We ran r²SCAN on Mg3Cu2 (space group P-3m1) and found that its conventional cell volume (5 atoms) is 89.96 Å³.
We ran GGA-PBE on FePtNi$_2$ (space group P$\bar{3}$m1) and found that its unit-cell volume is 50.55 Å³, its number of atoms in the cell is 4 and its volume per atom is 12.64 Å³.
When Mg$_4$S$_2$SeTe (space group Cm) is calculated with HISS, the unit-cell volume is 414.3 Å³, the number of formula units Z is 2 and the volume per atom is 25.90 Å³.
We ran r²SCAN on Zr5TiN2 (space group Cmcm) and found that its unit-cell volume is 558.4 Å³ and its number of formula units Z is 4.
When YFe$_2$O$_6$ (space group P$\bar{3}$1m) is calculated with SevenNet-l3i5 (machine-learned potential), the unit-cell volume is 104.4 Å³ and the number of formula units Z is 1.
We ran PET-OMat-S (machine-learned potential) on NbRu$_5$C$_4$ (space group P4/mmm) and found that its conventional cell volume is 110.0 Å³, its number of formula units Z is 1 and its volume per atom is 11.00 Å³.
When Sr2Mg(PO4)2 (space group P21/c) is calculated with r²SCAN, the conventional cell volume (Z = 4) is 689.5 Å³.
When Eu$_2$CuCoO$_6$ (space group C2/m) is calculated with r²SCAN+U, the unit-cell volume is 222.6 Å³, the number of atoms in the cell is 20 and the volume per atom is 11.13 Å³.
When CsKZn$_2$Bi$_2$ (space group P$\bar{3}$m1) is calculated with BLYP, the unit-cell volume is 232.8 Å³ and the number of atoms in the cell is 6.
We ran optB88-vdW on Sr$_2$Au$_2$CoO$_2$S$_2$ (space group I4/mmm) and found that its volume of the unit cell (18 atoms) is 305.0 Å³.
We ran r²SCAN+rVV10 on Ag$_2$MnSe$_3$S (space group Pc) and found that its unit cell volume (70 atoms) is 1559 Å³ and its volume per atom is 22.27 Å³.
We ran LDA on D022 ZrAl$_3$ and found that its cell volume is 134.9 Å³ and its number of atoms in the cell is 8.
We ran PET-OMAD-S (machine-learned potential) on CaMg$_2$Sb$_2$ (space group P$\bar{3}$m1) and found that its volume of the unit cell is 138.4 Å³ and its number of atoms in the cell is 5.
When CsKLa$_2$Th$_2$Ti$_2$O$_{12}$ (space group Pmma) is calculated with r²SCAN, the cell volume V (40 atoms) is 628.8 Å³.
When SnGe (space group P6$_3$mc) is calculated with GFN1-xTB (tight binding), the volume of the conventional unit cell is 113.1 Å³ and the number of formula units Z is 2.
We ran GGA-PBEsol on CsInF$_2$Cl$_2$ (space group P4/mmm) and found that its cell volume is 150.3 Å³ and its number of formula units Z is 1.
When Pd$_4$SnBi (space group F$\bar{4}$3m) is calculated with HISS, the unit cell volume is 438.6 Å³ and the number of atoms in the cell is 24.
When HfNi$_{12}$Ga$_3$ (space group P4/mmm) is calculated with r²SCAN, the cell volume V (Z = 1) is 183.2 Å³ and the volume per atom is 11.45 Å³.
We ran r²SCAN on Ca$_4$Nb$_2$O$_9$ (space group P1) and found that its volume of the conventional unit cell is 771.0 Å³ and its number of atoms in the cell is 60.
When Mg$_4$Au$_4$Al$_3$Ga (space group P$\bar{4}$3m) is calculated with r²SCAN, the cell volume V is 237.4 Å³ and the number of formula units Z is 1.
When TaCl$_4$ (space group C2/m) is calculated with r²SCAN+rVV10, the cell volume is 484.0 Å³ and the number of atoms in the cell is 20.
When C4H12F2Ga2N2O8P2 (space group P-1) is calculated with r²SCAN+rVV10, the unit cell volume is 270.1 Å³ and the number of atoms in the cell is 32.
When ScPd$_2$Cu (space group I4/mmm) is calculated with vdW-DF3-opt2, the volume of the conventional unit cell (8 atoms) is 120.7 Å³.
We ran GGA-PBEsol on CuAu-ordered InGaSb$_2$ and found that its unit cell volume is 126.2 Å³, its number of formula units Z is 1 and its volume per atom is 31.56 Å³.
When Pt$_3$TeO$_6$ (space group R3) is calculated with GGA-PBEsol, the unit cell volume (hexagonal axes, Z = 3) is 387.9 Å³.
We ran r²SCAN on AgHf4N3 (space group R-3m) and found that its unit cell volume (hexagonal axes, 24 atoms) is 331.4 Å³ and its volume per atom is 13.81 Å³.
When Ti$_6$In$_2$ON (space group Fm$\bar{3}$m) is calculated with GGA-PBEsol, the cell volume (Z = 4) is 572.9 Å³ and the volume per atom is 14.32 Å³.
We ran r²SCAN+rVV10 on CuBe$_3$S$_4$ (space group R3m) and found that its cell volume V (hexagonal axes, 24 atoms) is 359.5 Å³ and its volume per atom is 14.98 Å³.
We ran GGA-PBEsol on Ti2Pt2In (space group P4/mbm) and found that its unit-cell volume (Z = 2) is 167.9 Å³ and its volume per atom is 16.79 Å³.
When LuInGa$_2$O$_6$ (space group Cm) is calculated with revPBE, the unit-cell volume (20 atoms) is 252.6 Å³ and the volume per atom is 12.63 Å³.
When UCo2P2 (space group P4/nmm) is calculated with LDA, the unit cell volume (Z = 2) is 130.7 Å³ and the volume per atom is 13.07 Å³.
We ran PET-MAD-S 1.6 (machine-learned potential) on Sn$_3$SSe$_2$ (space group Immm) and found that its unit cell volume (12 atoms) is 318.4 Å³.